DFT results

rutile SnO2 was studied in DFT (PBEsol), where its unit cell dimension a equals 4.773 Å, its lattice parameter c equals 3.217 Å, its mass per unit volume equals 6.830 g/cc and its average nearest-neighbour interatomic distance equals 2.067 Å. Experimentally, SnO2 (P42/mnm) has a = 4.738, c = 3.187 Å (tetragonal) and a density of 7 g/cm³ (288 to 298 K). Within DFT (PBEsol), cubic GaAs (P = 2 GPa) is found to have a unit cell dimension a of 5.611 Å, a mass per unit volume of 5.440 g/cc, an average nearest-neighbour interatomic distance of 2.429 Å, a shortest As nearest-neighbour distance of 2.429 Å, a longest As bond length in the first coordination shell of 2.429 Å and a relative change in volume ΔV/V0 of -2.617 %. As measured, GaAs (F-43m) has a = 5.65 Å (unstrained). As measured, GaAs (zincblende, F-43m) at ambient pressure has a density of 5.32 g/cm³ (300 K).